DFT results

According to PBEsol, stannite-type Cu2CdGeTe4 (+0.8% [001] uniaxial strain) has a softest optical mode frequency at q = 0 (negative if unstable) of 41.91 cm⁻¹.

At the MACE-MPA-0 (machine-learned potential) level, dicobalt carbide (Pnnm) (+2.4% axial strain along [100] at fixed cross-section) shows a softest optical mode frequency at q = 0 (negative if unstable) of 76.62 cm⁻¹.